Computed values

Hg<sub>3</sub>O<sub>2</sub>Cl<sub>2</sub> in P2<sub>1</sub>/c, No. 14 | r²SCAN | highest LO frequency of the IR-active modes 565 cm-1
β-zinc diphosphide | r²SCAN | highest LO frequency of the IR-active modes 468 cm-1
Ba<sub>3</sub>AlAs<sub>3</sub> in Cmce, No. 64 | r2SCAN and r2SCAN+rVV10 | highest LO frequency of the IR-active modes 344 cm-1
Tl2C2O4 in P21/c | r²SCAN | highest LO frequency of the IR-active modes 1648 cm-1